r2SCAN run on orthorhombic lanthanum rhodate finished: density = 7.68 g/cm³, cohesive energy = 5.96 eV/atom [expt.: density 7.866 g/cm³ (perovskite, from unit-cell volume)]
r2SCAN+rVV10 run on orthorhombic TiP₂S₆ (space group Fdd2) finished: net magnetic moment = 0.00 μB per atom
r2SCAN run on tetragonal lithium iron arsenide (space group P4/nmm) finished: interband onset = 0.30 eV, sunlight absorbed by an opaque piece = 57 %, daylight through a 10 nm film = 29 %, mean interband ε2 from 800 to 2500 nm = 8.4
r2SCAN with HSE06 band edges run on strontianite (strontium carbonate), point defect Cl_O, site 4c at 0.1 0.25 0.59, in the growth that favours it most finished: formation energy with Fermi level in mid gap = 2.96 eV
r2SCAN+D3(BJ)-ATM run on hexagonal cesium rubidium sodium arsenide CsRbNaAs (space group P6₃mc), at 2 GPa finished: volume = 33.5 Å³ per atom
r2SCAN+rVV10 run on rhombohedral rubidium potassium gold arsenide Rb₂KAu₃As₂ (space group R-3m) finished: energy above hull = 27 meV/atom, cohesive energy = 3.04 eV/atom, density = 6.86 g/cm³, formation energy with spin-orbit coupling = -0.516 eV/atom
rev-vdW-DF2 run on triclinic C₆H₅BrN₂ (space group P-1), at 4 GPa finished: calculated smallest direct gap = 1.821 eV
HSE06+SOC run on hexagonal strontium silver arsenide SrAgAs (space group P6₃/mmc), electron carriers finished: Seebeck coefficient at 900 K (doping 1e+18 per cm³) = -195 μV/K, Seebeck coefficient at 900 K (doping 1e+19 per cm³) = -190 μV/K, Seebeck coefficient at 900 K (doping 1e+20 per cm³) = -166 μV/K
r2SCAN run on bixbyite indium oxide, vacancy-assisted diffusion of substitutional hafnium on indium sites, q = -2 (remark: this method missed its lab check) finished: migration barrier (in all three dimensions) = 2.98 eV
r2SCAN run on monoclinic sodium bismuth tantalum oxide NaBi₅Ta₄O₁₈ (space group Cm) finished: electrons per atom (filled shells, Bi 6s) = 1.8, band centre from the valence band top (filled shells, Bi 6s) = -7.85 eV, electrons per atom (filled shells, Bi 6p) = 1.3, band centre from the valence band top (filled shells, Bi 6p) = -3.34 eV, electrons per atom (filled shells, Ta 5d) = 2.3, band centre from the valence band top (filled shells, Ta 5d) = -3.80 eV
r2SCAN run on YW3B4 (space group Pmm2) finished: colour CIELAB (L*) = 79, colour CIELAB (a*) = -2, colour CIELAB (b*) = 5, colour CIELAB (C*) = 6
PET-OMAD-S (machine-learned potential) run on orthorhombic hafnium titanium silicide HfTiSi₄ (space group F222) finished: shear modulus (Hill average) = 90.99 GPa, Young's modulus (Hill average) = 222.5 GPa, Poisson's ratio (Hill average) = 0.223, longitudinal speed of sound in a polycrystal = 6.364 km/s, transverse speed of sound in a polycrystal = 3.801 km/s, elastic Debye temperature = 509.1 K